{"compound": "MgTe", "space_group": "P42/mnm", "method": "r2SCAN+rVV10 shifted to the HSE06 gap", "long-wavelength limit of the optical refractive index n∞": 2.23, "ε∞": 4.98, "n at 589 nm": 2.36, "birefringence in the long-wavelength limit": 0.002, "optical birefringence at 589 nm": 0.003, "V-number": 13}
{"compound": "BeCl4GaK", "space_group": "No. 11", "method": "r2SCAN+rVV10 shifted to the HSE06 gap", "long-wavelength limit of the optical refractive index n∞": 1.80, "ε∞": 3.24, "n at 589 nm": 1.84, "birefringence in the long-wavelength limit": 0.022, "optical birefringence at 589 nm": 0.025, "V-number": 29}
{"compound": "BiSeBr", "space_group": "P63mc", "method": "r2SCAN shifted to the HSE06 gap + spin-orbit coupling", "long-wavelength limit of the optical refractive index n∞": 3.13, "ε∞": 9.78, "n at 589 nm": 3.60, "birefringence in the long-wavelength limit": 0.375, "optical birefringence at 589 nm": 0.513, "lowest photon energy with direct absorption coefficient α_dir ≥ 1 μm⁻¹ [eV]": 1.04}
{"compound": "Rb4MgBr6", "space_group": "R-3c", "method": "r2SCAN+rVV10 shifted to the HSE06 gap", "long-wavelength limit of the optical refractive index n∞": 1.68, "ε∞": 2.81, "n at 589 nm": 1.70, "birefringence in the long-wavelength limit": 0.008, "optical birefringence at 589 nm": 0.008, "V-number": 38}
{"compound": "MnCr3O8", "space_group": "Cmc21", "method": "r2SCAN+U shifted to the HSE06 gap", "long-wavelength limit of the optical refractive index n∞": 2.68, "ε∞": 7.17, "n at 589 nm": 3.36, "birefringence in the long-wavelength limit": 0.451, "optical birefringence at 589 nm": 1.024, "lowest photon energy with direct absorption coefficient α_dir ≥ 1 μm⁻¹ [eV]": 2.16}
{"compound": "IrO9P3", "space_group": "No. 9", "method": "r2SCAN shifted to the HSE06 gap", "long-wavelength limit of the optical refractive index n∞": 1.73, "ε∞": 3.00, "n at 589 nm": 1.75, "birefringence in the long-wavelength limit": 0.037, "optical birefringence at 589 nm": 0.042, "V-number": 49}
{"compound": "Cl2Ge3S2", "space_group": "No. 12", "method": "r2SCAN+rVV10 shifted to the HSE06 gap", "long-wavelength limit of the optical refractive index n∞": 2.83, "ε∞": 8.00, "n at 589 nm": 3.31, "birefringence in the long-wavelength limit": 0.159, "optical birefringence at 589 nm": 0.587, "lowest photon energy with direct absorption coefficient α_dir ≥ 1 μm⁻¹ [eV]": 2.14}
{"compound": "CsGdSSe", "space_group": "No. 186", "method": "r2SCAN+rVV10 shifted to the HSE06 gap", "long-wavelength limit of the optical refractive index n∞": 2.26, "ε∞": 5.09, "n at 589 nm": 2.39, "birefringence in the long-wavelength limit": 0.071, "optical birefringence at 589 nm": 0.102, "V-number": 11}